Electrons in BaZnGe [P63/mmc] was studied in r²SCAN+SOC (remark: The undoped crystal's own electrons and holes change the coefficient by 10 μV/K or more up to 10²¹ per cm³ at 300 K, up to 10²¹ at 600 K and up to 10²¹ at 900 K, and the second set's often at heavier doping and lower temperature too. Those values hang on the overlap, and on giving electrons and holes the same relaxation time. r2SCAN can close a real gap. HSE06 gives these bands no gap), where its Seebeck coefficient at room temperature and a carrier concentration of 1e+18 cm⁻³ equals -2 μV/K, its Seebeck coefficient at room temperature and a carrier concentration of 1e+19 cm⁻³ equals -2 μV/K, its Seebeck coefficient at room temperature and a carrier concentration of 1e+20 cm⁻³ equals -2 μV/K and its Seebeck coefficient at room temperature and a carrier concentration of 1e+21 cm⁻³ equals -6 μV/K.